Computed values

r2SCAN gives CrGeI4 [P2/m] a magnetization μ_0M (r2SCAN) of 0.00 T.
r2SCAN predicts that Mn3Fe2Ge3 [P63/mcm] has a magnetization μ_0M (r2SCAN) of 1.55 T.